Computed values

| crystal | space group | functional | result |
|---|---|---|---|
| TaNaO2 | P6_3/mmc | HSE06 | conventional cell volume 86.56 Å³; number of atoms in the cell 8 |
| Sn3PdY2 | Cm | PBEsol | unit-cell volume 281.4 Å³; number of atoms in the cell 12 |
| Bi4Se3 | C2/m | GFN1-xTB (tight binding) | conventional cell volume 384.2 Å³; number of formula units Z 2; volume per atom 27.44 Å³ |
| Au2Tm | I4/mmm | revTPSS | unit cell volume 117.3 Å³; number of formula units Z 2; volume per atom 19.55 Å³ |
| MoWO6 | C2/m | SCAN | conventional cell volume 205.8 Å³; number of formula units Z 2; volume per atom 12.86 Å³ |
| RhNb3 | Fm-3m | r2SCAN+SOC | unit cell volume (16 atoms) 267.4 Å³; volume per atom 16.72 Å³ |
| ScInTe3 | Cmc21 | r2SCAN+rVV10 | cell volume 663.0 Å³; number of formula units Z 4; volume per atom 33.15 Å³ |
| alpha-Dy2S3 | - | B3LYP | volume of the unit cell 449.8 Å³; number of formula units Z 4 |
| Al2AgFe | Fm-3m | r²SCAN | unit cell volume 226.7 Å³; number of atoms in the cell 16 |
| Mg2NH | R-3m | vdW-DF | unit cell volume (hexagonal axes, Z = 3) 164.3 Å³ |
| Rh5Au | P4/mmm | r2SCAN+rVV10 | volume of the conventional unit cell 85.16 Å³; number of formula units Z 1 |
| SrGeF6 | R-3 | r2SCAN+rVV10 | unit-cell volume (hexagonal axes) 337.4 Å³; number of atoms in the cell 24; volume per atom 14.06 Å³ |
| Zn6S5Te | Cm | r²SCAN | volume of the conventional unit cell (Z = 2) 502.9 Å³ |
| galena (PbS) | - | LDA | conventional cell volume (Z = 4) 198.6 Å³ |
| MgCd3Sn2O8 | R-3m | r²SCAN | unit-cell volume (hexagonal axes) 556.2 Å³; number of atoms in the cell 42 |
| AgBaSi6 | P4/mmm | HSE06 | unit cell volume 156.1 Å³; number of atoms in the cell 8 |